Within r²SCAN-L, In2AlNSb2 in P3m1 is found to have a volume of the conventional unit cell (Z = 1) of 156.7 Å³.
Within DFT-r2SCAN, BaCa2GaO4F in I4/mcm is found to have a unit cell volume (Z = 4) of 493.8 Å³.